GGA-PBEsol predicts that ScAlTaNbO₈ (space group Cm, #8) has an E_mix (ref. Al₂TaNbO₈ and Sc₂TaNbO₈, both Cm) of 28.34 meV atom⁻¹.